First-principles data

## Si2 Sn1 [#119]
GGA-PBE results
cell volume V: 302.0 Å³
number of atoms in the cell: 12

## Co1 Fe1 Ga1 Ti1 [#216]
AM05 results
conventional cell volume: 187.3 Å³
number of formula units Z: 4

## BiGeTe3 [R-3]
r²SCAN results
cell volume V (hexagonal axes, 30 atoms): 1074 Å³

## Ge2 Hf1 Ta2 Yb1 [#99]
r²SCAN results
unit cell volume: 117.1 Å³
number of formula units Z: 1
volume per atom: 19.51 Å³

## Tc7Ir [P-6m2]
r²SCAN results
unit cell volume (8 atoms): 113.3 Å³
volume per atom: 14.16 Å³

## CuGaS2 [P4/mmm]
SevenNet-0 (machine-learned potential) results
unit cell volume: 65.23 Å³
number of atoms in the cell: 4

## Cd1 O4 Sr3 [#221]
PBEsol+U results
volume of the unit cell: 126.8 Å³
number of atoms in the cell: 8

## Ca1 Co1 La1 [#63]
r²SCAN results
volume of the unit cell: 376.0 Å³
number of atoms in the cell: 12

## Cd1 Mg2 Se1 Te3 Zn1 [#25]
vdW-DF3-opt1 results
unit-cell volume: 244.1 Å³
number of formula units Z: 1
volume per atom: 30.51 Å³

## Ag1 Mg2 Rh1 [#123]
r2SCAN+rVV10 results
unit cell volume (4 atoms): 64.28 Å³

## Mo1 S4 Zn1 [#13]
r2SCAN+rVV10+SOC results
unit cell volume: 244.3 Å³
number of atoms in the cell: 12

## lithium chloride [#186]
WC results
volume of the unit cell (Z = 2): 83.58 Å³

## indium sulfide [#62]
r2SCAN+D3(BJ) results
unit cell volume (Z = 4): 507.7 Å³

## O6 Ru2 Zn1 [#136]
r²SCAN results
unit cell volume (18 atoms): 191.3 Å³

## C1 Ge3 Si4 [#115]
PET-MAD-S 1.6 (machine-learned potential) results
volume of the unit cell: 144.4 Å³
number of atoms in the cell: 8
volume per atom: 18.05 Å³

## Br4 Cs1 Rb3 [#221]
GGA-PBEsol results
unit-cell volume: 335.1 Å³
number of atoms in the cell: 8

## Ag1 Cu1 Sc2 [#63]
AM05 results
unit cell volume (Z = 4): 289.6 Å³

## potassium tungstate [#12]
r²SCAN results
volume of the unit cell: 511.6 Å³
number of atoms in the cell: 28

## ZnSc2S4 thiospinel
r2SCAN+rVV10 results
volume of the conventional unit cell (Z = 8): 1143 Å³

## As6 Hf4 Pb1 Sn1 [#121]
r²SCAN results
unit-cell volume (24 atoms): 491.5 Å³

## Mg2 Nb1 Pd3 [#123]
MACE-MPA-0 (machine-learned potential) results
cell volume (Z = 1): 96.94 Å³

## NiMn2F6 [P-31m]
r²SCAN results
cell volume V: 107.1 Å³
number of atoms in the cell: 9
volume per atom: 11.90 Å³

## Ba1 Ca2 O1 Sb2 Sr1 [#44]
HSE results
cell volume V (14 atoms): 418.7 Å³

## CaMgSn2O6 [Imm2]
GGA-PBEsol results
unit cell volume: 239.4 Å³
number of formula units Z: 2

## Pd1 Rb2 S1 Se1 [#44]
r2SCAN+rVV10 results
unit cell volume (Z = 2): 273.3 Å³

## Mn2 O5 Tb2 [#8]
r²SCAN results
unit-cell volume: 254.0 Å³
number of atoms in the cell: 18

## manganese dihydride [#164]
r2SCAN+rVV10 results
volume of the unit cell: 24.87 Å³
number of formula units Z: 1
volume per atom: 8.290 Å³

## K1 Na1 O1 [#2]
r²SCAN results
conventional cell volume (Z = 6): 329.6 Å³

## Cd1 P1 Sb1 [#24]
r²SCAN results
unit cell volume (12 atoms): 319.7 Å³

## Au1 Na5 O2 Te1 [#123]
r²SCAN results
unit-cell volume: 191.2 Å³
number of atoms in the cell: 9
volume per atom: 21.24 Å³

## Ge1 In1 Zn1 [#216]
DFT-LDA results
unit cell volume (12 atoms): 256.0 Å³

## In4As3Se [I-42m]
r2SCAN+rVV10 results
unit cell volume: 472.2 Å³
number of atoms in the cell: 16
volume per atom: 29.51 Å³